Simulation summary

Co2O3 (space group Pbcn) / r2SCAN meta-GGA / volume of the conventional unit cell 163.0 Å³ / number of formula units Z 4
Ba2BrF3 (space group #164) / r2SCAN+rVV10 / volume of the conventional unit cell (6 atoms) 128.9 Å³
titanium vanadium carbide TiV2C2 (space group #71) / MS-B86bl / volume of the conventional unit cell 111.4 Å³ / number of formula units Z 2 / volume per atom 11.14 Å³
TaWS3Se (space group #156) / PBE+D3(BJ) / volume of the conventional unit cell 112.0 Å³ / number of formula units Z 1 / volume per atom 18.67 Å³
ScAu2 intermetallic (space group #139) / PET-OMat-S (machine-learned potential) / volume of the conventional unit cell 112.2 Å³ / number of formula units Z 2
MgCdZn4Te6 (space group P3m1) / DFT-LDA / volume of the conventional unit cell (Z = 1) 354.2 Å³
TaAl4 intermetallic (space group #166) / GGA-PBEsol / volume of the conventional unit cell (hexagonal axes, 15 atoms) 249.0 Å³ / volume per atom 16.60 Å³
ZnSn3O4 (space group Pmm2) / PBE+D3 / volume of the conventional unit cell 144.8 Å³ / number of atoms in the cell 8
Sr6LaCr(BO3)6 (space group R-3) / HSE06 hybrid DFT / volume of the conventional unit cell (hexagonal axes, 96 atoms) 1228 Å³ / volume per atom 12.79 Å³
Ti4WN5 (space group Fmmm) / GGA-PBEsol / volume of the conventional unit cell (40 atoms) 378.4 Å³
Ta3W2Mo3 intermetallic (space group #71) / r2SCAN meta-GGA / volume of the conventional unit cell 263.1 Å³ / number of atoms in the cell 16
Al3Ga4N4P3 (space group #44) / r2SCAN+rVV10 / volume of the conventional unit cell 406.9 Å³ / number of formula units Z 2
gallium aluminum oxide Ga2Al4O9 (space group #165) / r2SCAN meta-GGA / volume of the conventional unit cell (30 atoms) 266.1 Å³
sodium zinc hydride Na2ZnH4 (space group #31) / r2SCAN meta-GGA / volume of the conventional unit cell (14 atoms) 200.8 Å³
uranium nickel silicide UNi2Si2 (space group #139) / GGA-PBE / volume of the conventional unit cell 148.8 Å³ / number of atoms in the cell 10
calcium iridium boride CaIr3B2 (space group #191) / r2SCAN meta-GGA / volume of the conventional unit cell 79.56 Å³ / number of atoms in the cell 6
chalcopyrite copper aluminum ditelluride / r2SCAN meta-GGA / volume of the conventional unit cell (16 atoms) 438.2 Å³
yttrium scandium nitride YSc2N3 (space group #63) / r2SCAN meta-GGA / volume of the conventional unit cell (24 atoms) 301.0 Å³
palladium phosphide Pd2P (space group #225) / GGA-PBEsol / volume of the conventional unit cell 180.2 Å³ / number of atoms in the cell 12 / volume per atom 15.02 Å³
Cr4SiN3 (space group #194) / GGA-PBEsol (remark: not the ground state; doubtful) / volume of the conventional unit cell (Z = 2) 152.5 Å³
tetragonal scheelite BiVO4 (space group I41/a) / LAK / volume of the conventional unit cell (24 atoms) 315.8 Å³
Sr2Cu2ZnO2Se2 (space group I4/mmm) / r2SCAN meta-GGA / volume of the conventional unit cell 303.9 Å³ / number of formula units Z 2
In3GaNAs3 (space group #1) / PET-MAD-S 1.6 (machine-learned potential) / volume of the conventional unit cell (Z = 1) 186.9 Å³
potassium lithium neptunium sulfide K2LiNp2S6 (space group #12) / r2SCAN+rVV10 / volume of the conventional unit cell 593.8 Å³ / number of formula units Z 2
ScHfCu4 intermetallic (space group #123) / AM05 / volume of the conventional unit cell (6 atoms) 87.58 Å³
Zr2WIn intermetallic (space group #123) / HISS / volume of the conventional unit cell (4 atoms) 81.44 Å³
V3BiO4F6 (space group #139) / PBE+U / volume of the conventional unit cell 574.6 Å³ / number of formula units Z 4 / volume per atom 10.26 Å³
Zn2TeSe (space group #115) / r2SCAN+rVV10 / volume of the conventional unit cell 100.8 Å³ / number of formula units Z 1
sodium lithium beryllium phosphide NaLiBe2P2 (space group #164) / MACE-MPA-0 (machine-learned potential) / volume of the conventional unit cell (6 atoms) 93.33 Å³ / volume per atom 15.55 Å³
potassium tantalum sulfide KTaS3 (space group #33) / r2SCAN+rVV10 / volume of the conventional unit cell (Z = 4) 497.0 Å³
Y6AlBi2 intermetallic (space group #189) / r2SCAN+rVV10 / volume of the conventional unit cell 261.4 Å³ / number of atoms in the cell 9
SnPbGe2 (space group P3m1) / HSE06 hybrid DFT / volume of the conventional unit cell 362.5 Å³ / number of atoms in the cell 12